BAl6As6Sb (R3m), in the unit cell of BAl6P6Sb
functional: r2SCAN
mean distance to the nearest neighbour: 2.325 Å
mean distance from the As site to its first shell of neighbours: 2.343 Å

YP2O7 (Pa-3)
functional: r2SCAN
magnetisation: 0.068 T
spin polarisation at Fermi level: -100 %

ScCoSi (scandium cobalt silicide) (Pnma)
functional: r2SCAN
states at the Fermi level: 0.33 per eV per atom

TaWB2 (tantalum tungsten boride) (C2)
functional: r2SCAN
density of states within about 0.4 eV of the Fermi level: 0.313 states/eV per atom
highest zone-centre vibration of the computed cell: 680.1 cm⁻¹

MgHgSn2AsP3 (P1)
functional: PBEsol
energy of formation: -0.14 eV/atom

intermetallic TiPtZn (P6_3/mmc)
functional: r2SCAN
field gradient Vzz (Ti): 0.42 ×10²¹ V/m²
field gradient's asymmetry (Ti): 0.07
quadrupole coupling size (Ti): 2.50 MHz
highest NQR line (Ti): 0.535 MHz
field gradient Vzz (Zn): 4.42 ×10²¹ V/m²
field gradient's asymmetry (Zn): 0.01

intermetallic Ti2Ni2In (P4/mbm)
functional: r2SCAN
bulk modulus: 151 GPa

NiIrF6 (nickel iridium fluoride) (R-3), temperature: 600 K
functional: r²SCAN+U
cubic forces at classical thermal displacements percent of harmonic: 25
four phonon percent of heat carrying phonons scattering: 16
tunnelling percent of conductivity: 10

CoPd2Te6 (cobalt palladium telluride) (P-31m)
functional: r²SCAN+rVV10
interband ε2 (3 eV): 10
interband ε2 (5 eV): 4.1

BSeF (C2/m)
functional: r²SCAN+rVV10
electron density of states mass: 1.2 m_e
effective density of conduction states at 300 K: 3.2e+19 per cm³
distance to the next conduction band: 2.64 eV
hole mass: 0.46 m_e
hole density of states mass: 1.6 m_e
effective density of valence states at 300 K: 5.2e+19 per cm³

LiVO(PO4) (lithium vanadyl phosphate) (Pnma)
functional: r²SCAN+U
mean Bader basin volume (Li): 3.0 Å³
mean Bader basin volume (V): 7.1 Å³
mean Bader basin volume (P): 2.7 Å³
mean Bader basin volume (O): 14.2 Å³

Ba2NiPt6Si (barium nickel platinum silicide) (R-3m)
functional: r2SCAN
quadrupole coupling size (Ni): 5.55 MHz
highest NQR line (Ni): 2.78 MHz
field gradient Vzz (Si): -4.72 ×10²¹ V/m²
field gradient's asymmetry (Si): 0.00

intermetallic CoIrAl2 (P4/mmm)
functional: r2SCAN
volume: 12.4 Å³/atom

MgAu5Zn (P4/mmm)
functional: r2SCAN
states at the Fermi level: 0.29 per eV per atom

CaErInCl6 (calcium erbium indium chloride) (P-31c)
functional: r²SCAN+rVV10
distance to the next valence band: 0.36 eV

TiTaC2 (titanium tantalum carbide) (I4_1/amd)
functional: r²SCAN, intrinsic part, bands filled at 300 K
spin Hall conductivity in r2SCAN with the spin along its own flow: 38 ħ/e S/cm
spin Hall conductivity in r2SCAN: -256 ħ/e S/cm

Fe13Si2 (iron silicide) (C2/m)
functional: r2SCAN
nearest neighbours (Fe–Fe): 2.41 Å
nearest neighbours (Fe–Si): 2.46 Å

W5Si3-type Cr5Si3
functional: PET-OMATPES (a learned potential that was trained on r²SCAN), at its own relaxed structure and not DFT's
energy of formation: -0.32 eV/atom
lab value: formation enthalpy = -64 kcal/mol (298 K)

Pb3GeSe4 (R3m)
functional: r²SCAN+rVV10 shifted to the HSE06 gap
computed onset above band gap: 0.50 eV
onset of direct absorption at 10 per μm: 1.72 eV
direct absorption at 589 nm: 20 per μm
efficiency of an ideal solar cell 0.5 μm thick by direct absorption: 17.2 %

Sc2Cu5Zn12 (R-3m)
functional: r2SCAN
states at the Fermi level: 0.38 per eV per atom

Hf2RuAu6 (C2/m)
functional: r2SCAN
states at the Fermi level per eV per atom of its element (Hf 5d): 0.60
states at the Fermi level per eV per atom of its element (Ru 4d): 0.53
states at the Fermi level per eV per atom of its element (Au 5d): 0.080

LiUI6 (P-31m)
functional: r²SCAN+rVV10
largest spin moment within a sphere: 1.43 μB

intermetallic Ta4RhIn (I422)
functional: MACE-MPA-0 (machine-learned potential)
volume: 18.2 Å³/atom

AlNbCl8 (aluminum niobium chloride) (Cmcm)
functional: r²SCAN+rVV10
nearest neighbours (Al–Cl): 2.10 Å
nearest neighbours (Nb–Cl): 2.24 Å

Rh8Zn5B4 (rhodium zinc boride) (Cmmm)
functional: r2SCAN
density: 9.77 g/cm³
energy above competing phases: 5 meV/atom
cohesive energy: 4.90 eV/atom
states at Fermi level: 0.23 per eV per atom

Ba2AlBiSb (barium aluminum bismuth antimonide) (Pmmn)
functional: r²SCAN+rVV10
plasma frequency: 2.70 eV
rms Fermi velocity: 5.87 ×10⁵ m/s
resistivity times mean free path: 44.4 ×10⁻¹⁶ Ω m²
lowest plasma frequency: 0.82 eV
highest plasma frequency: 4.18 eV
resistivity times mean free path along best axis: 20.5 ×10⁻¹⁶ Ω m²

AlAs (aluminum arsenide) (Pa-3), in the unit cell of GaAs
functional: PET-MAD-S 1.6+D3(BJ) (machine-learned potential)
lowest optical phonon at the zone centre (negative if imaginary): 94.91 cm⁻¹

fluor-topaz (Al2SiO4F2)
functional: r2SCAN
elastic constant (C11): 346 GPa
elastic constant (C12): 81.2 GPa
elastic constant (C13): 122 GPa
elastic constant (C22): 298 GPa
elastic constant (C23): 80.7 GPa
elastic constant (C33): 280 GPa

Ta2NiS4 (tantalum nickel sulfide) (P-3m1), isolated sheet, N = 2 layers
functional: HSE06+D3(BJ)
remark: doubtful
work function: 5.88 eV

Cd3Zn3Se5Te (P3m1), biaxial ε_∥ = +1.6%, (0001) plane
functional: LDA+U
mean electron mass: 0.07 m_e

AlGeSe (P-3m1), reaction: release_Se
functional: the RPA on a reaction (on r²SCAN's orbitals)
energy to give off solid Se by the RPA: 1.97 eV per Se atom

Tl2InGaSe4 (thallium indium gallium selenide) (I-4)
functional: r²SCAN+rVV10
distance to the next valence band: 0.50 eV